RbKS (Pnma), interstitial H by r²SCAN+rVV10 with HSE06 band edges => number of unpaired electrons in the +1 charge state 0.00, number of unpaired electrons in the 0 charge state 1, number of unpaired electrons in the -1 charge state 0.00
MgCd₃Te₄ (Amm2), In substitutional on Cd, site 2a at 0 0 0.5 by r²SCAN+rVV10 with HSE06 band edges (remark: further charges may be stable) => number of unpaired electrons in the +1 charge state 0.00, number of unpaired electrons in the 0 charge state 1
Zn₂Sn₂As₃P (C2), Fe substitutional on Sn by r²SCAN+rVV10 with HSE06 band edges => number of unpaired electrons in the 0 charge state 4, number of unpaired electrons in the -1 charge state 5
Hf2ON2 (P1), O vacancy, site 1a at 0.52 0.99 0.7 by r²SCAN with HSE06 band edges (remark: further charges may be stable) => number of unpaired electrons in the +2 charge state 0.00, number of unpaired electrons in the +1 charge state 1, number of unpaired electrons in the 0 charge state 0.00
Mg₃SeS₂ (Immm), S antisite on the Se site by r²SCAN with HSE06 band edges => number of unpaired electrons in the +1 charge state 1, number of unpaired electrons in the 0 charge state 0.00
Sr₂CaO₃ (P3̄m1), O vacancy, site 2d at 1/3 2/3 0.85 by r²SCAN with HSE06 band edges (remark: further charges may be stable) => number of unpaired electrons in the +2 charge state 0.00, number of unpaired electrons in the +1 charge state 1, number of unpaired electrons in the 0 charge state 0.00
Zn4P6ON12 (I-43m), C on N's site by r²SCAN with HSE06 band edges => number of unpaired electrons in the +1 charge state 0.00, number of unpaired electrons in the 0 charge state 1, number of unpaired electrons in the -1 charge state 0.00
beta-GeS₂, S self-interstitial by r²SCAN+rVV10 with HSE06 band edges => number of unpaired electrons in the +2 charge state 0.00, number of unpaired electrons in the +1 charge state 1, number of unpaired electrons in the 0 charge state 0.00, number of unpaired electrons in the -2 charge state 0.00